DFT results

DFT-r2SCAN gives YIn2Sn2 [Cmcm] an E_above_hull of 77 meV atom⁻¹, an E_coh per atom of 3.42 eV/atom, a DOS(EF) of 0.48 per eV per atom, a bare electronic specific heat coefficient γ of 5.60 mJ/(mol K²), a ρ of 7.10 g cm⁻³ and a spin-orbit-corrected formation energy per atom of -0.334 eV/atom.

DFT-r2SCAN gives LaCuIn4 [Cmcm] an E_above_hull of 1 meV atom⁻¹, an E_coh per atom of 3.33 eV/atom, a DOS(EF) of 0.32 per eV per atom, a bare electronic specific heat coefficient γ of 4.56 mJ/(mol K²) and a ρ of 7.71 g cm⁻³.

DFT-r2SCAN predicts that YMn6Al6 [Imm2] has an E_above_hull of 33 meV atom⁻¹, an E_coh per atom of 3.78 eV/atom, a DOS(EF) of 0.48 per eV per atom, a bare electronic specific heat coefficient γ of 14.8 mJ/(mol K²) and a ρ of 4.75 g cm⁻³.

DFT-r2SCAN gives CaCo4Sn4Ge2 [I-42m] an E_above_hull of 66 meV atom⁻¹, an E_coh per atom of 3.92 eV/atom, a DOS(EF) of 0.43 per eV per atom, a bare electronic specific heat coefficient γ of 11.1 mJ/(mol K²), a ρ of 7.77 g cm⁻³ and a spin-orbit-corrected formation energy per atom of -0.121 eV/atom.

r²SCAN+rVV10 predicts that Ni2CrSe6 [C2/m] has an E_above_hull of 39 meV atom⁻¹, an E_coh per atom of 3.73 eV/atom, a DOS(EF) of 0.31 per eV per atom, a bare electronic specific heat coefficient γ of 6.48 mJ/(mol K²) and a ρ of 5.98 g cm⁻³.

DFT-r2SCAN gives LaAg4Sn [F-43m] an E_above_hull of 133 meV atom⁻¹, an E_coh per atom of 3.34 eV/atom, a DOS(EF) of 0.45 per eV per atom, a bare electronic specific heat coefficient γ of 6.36 mJ/(mol K²), a ρ of 8.85 g cm⁻³ and a spin-orbit-corrected formation energy per atom of -0.229 eV/atom.

DFT-r2SCAN predicts that SrAg3Au [Cmcm] has an E_above_hull of 61 meV atom⁻¹, an E_coh per atom of 3.05 eV/atom, a DOS(EF) of 0.40 per eV per atom, a bare electronic specific heat coefficient γ of 4.70 mJ/(mol K²), a ρ of 8.84 g cm⁻³ and a spin-orbit-corrected formation energy per atom of -0.285 eV/atom.

DFT-r2SCAN predicts that L12 Ni3Ge [Pm-3m] has an E_above_hull of 0.0 meV atom⁻¹, an E_coh per atom of 4.70 eV/atom, a DOS(EF) of 0.53 per eV per atom, a bare electronic specific heat coefficient γ of 5.00 mJ/(mol K²) and a ρ of 9.37 g cm⁻³.

DFT-r2SCAN gives La2Ir5P2 [P4/mmm] an E_above_hull of 143 meV atom⁻¹, an E_coh per atom of 6.41 eV/atom, a DOS(EF) of 0.27 per eV per atom, a bare electronic specific heat coefficient γ of 5.67 mJ/(mol K²), a ρ of 13.68 g cm⁻³ and a spin-orbit-corrected formation energy per atom of -0.802 eV/atom.

DFT-r2SCAN gives Ru3Sn7 [Im-3m] an E_above_hull of 0.0 meV atom⁻¹, an E_coh per atom of 4.34 eV/atom, a DOS(EF) of 0.42 per eV per atom, a bare electronic specific heat coefficient γ of 9.9 mJ/(mol K²), a ρ of 9.08 g cm⁻³ and a spin-orbit-corrected formation energy per atom of -0.162 eV/atom.

DFT-r2SCAN predicts that ZrNi8Au3 [R3m] has an E_above_hull of 95 meV atom⁻¹, an E_coh per atom of 4.55 eV/atom, a DOS(EF) of 0.71 per eV per atom, a bare electronic specific heat coefficient γ of 20.2 mJ/(mol K²), a ρ of 12.36 g cm⁻³ and a spin-orbit-corrected formation energy per atom of -0.131 eV/atom.

DFT-r2SCAN gives Y2NbPt3Ge4 [P-4m2] an E_above_hull of 83 meV atom⁻¹, an E_coh per atom of 5.58 eV/atom, a DOS(EF) of 0.36 per eV per atom, a bare electronic specific heat coefficient γ of 8.5 mJ/(mol K²), a ρ of 10.1 g cm⁻³ and a spin-orbit-corrected formation energy per atom of -0.846 eV/atom.

DFT-r2SCAN gives Y3Mg3RhCuAl [P-6] an E_above_hull of 13 meV atom⁻¹, an E_coh per atom of 3.79 eV/atom, a DOS(EF) of 0.84 per eV per atom, a bare electronic specific heat coefficient γ of 17.82 mJ/(mol K²) and a ρ of 4.47 g cm⁻³.

DFT-r2SCAN predicts that AuZn2 [Cmcm] has an E_above_hull of 4 meV atom⁻¹, an E_coh per atom of 2.32 eV/atom, a DOS(EF) of 0.24 per eV per atom, a bare electronic specific heat coefficient γ of 1.68 mJ/(mol K²), a ρ of 11.97 g cm⁻³ and a spin-orbit-corrected formation energy per atom of -0.205 eV/atom.

DFT-r2SCAN predicts that GaNbS2 [P-6m2] has an E_above_hull of 137 meV atom⁻¹, an E_coh per atom of 4.70 eV/atom, a DOS(EF) of 0.33 per eV per atom, a bare electronic specific heat coefficient γ of 3.08 mJ/(mol K²) and a ρ of 4.79 g cm⁻³.

DFT-r2SCAN predicts that TaVCo2 [P4/mmm] has an E_above_hull of 31 meV atom⁻¹, an E_coh per atom of 5.68 eV/atom, a DOS(EF) of 0.47 per eV per atom, a bare electronic specific heat coefficient γ of 4.44 mJ/(mol K²), a ρ of 10.91 g cm⁻³ and a spin-orbit-corrected formation energy per atom of -0.167 eV/atom.

DFT-r2SCAN predicts that Mg2ZnGa2 [Amm2] has an E_above_hull of 63 meV atom⁻¹, an E_coh per atom of 2.21 eV/atom, a DOS(EF) of 0.30 per eV per atom, a bare electronic specific heat coefficient γ of 3.55 mJ/(mol K²) and a ρ of 4.72 g cm⁻³.

DFT-r2SCAN gives ScZrZn6 [P-6m2] an E_above_hull of 15 meV atom⁻¹, an E_coh per atom of 2.64 eV/atom, a DOS(EF) of 0.34 per eV per atom, a bare electronic specific heat coefficient γ of 6.48 mJ/(mol K²) and a ρ of 6.84 g cm⁻³.

r²SCAN+rVV10 gives Tl2Mn2SnSe6 [C2/m] an E_above_hull of 30 meV atom⁻¹, an E_coh per atom of 3.44 eV/atom, a DOS(EF) of 0.33 per eV per atom, a bare electronic specific heat coefficient γ of 8.6 mJ/(mol K²), a ρ of 6.51 g cm⁻³ and a spin-orbit-corrected formation energy per atom of -0.569 eV/atom.

r²SCAN+rVV10 gives AsP [P2/m] an E_above_hull of 37 meV atom⁻¹, an E_coh per atom of 3.27 eV/atom, a DOS(EF) of 0.03 per eV per atom, a bare electronic specific heat coefficient γ of 0.16 mJ/(mol K²) and a ρ of 4.00 g cm⁻³.

DFT-r2SCAN predicts that CrNi6Ga [P4/mmm] has an E_above_hull of 9 meV atom⁻¹, an E_coh per atom of 4.41 eV/atom, a DOS(EF) of 0.91 per eV per atom, a bare electronic specific heat coefficient γ of 17.12 mJ/(mol K²) and a ρ of 8.97 g cm⁻³.

DFT-r2SCAN gives V12Ga3P [Pmmm] an E_above_hull of 46 meV atom⁻¹, an E_coh per atom of 4.59 eV/atom, a DOS(EF) of 1.07 per eV per atom, a bare electronic specific heat coefficient γ of 40.3 mJ/(mol K²) and a ρ of 6.64 g cm⁻³.

DFT-r2SCAN gives Ti5WIr4 [P4/mmm] an E_above_hull of 78 meV atom⁻¹, an E_coh per atom of 6.74 eV/atom, a DOS(EF) of 0.84 per eV per atom, a bare electronic specific heat coefficient γ of 19.7 mJ/(mol K²), a ρ of 13.13 g cm⁻³ and a spin-orbit-corrected formation energy per atom of -0.745 eV/atom.

DFT-r2SCAN gives Y2Rh3PtGe4 [P-4m2] an E_above_hull of 51 meV atom⁻¹, an E_coh per atom of 5.49 eV/atom, a DOS(EF) of 0.37 per eV per atom, a bare electronic specific heat coefficient γ of 8.8 mJ/(mol K²), a ρ of 9.14 g cm⁻³ and a spin-orbit-corrected formation energy per atom of -0.905 eV/atom.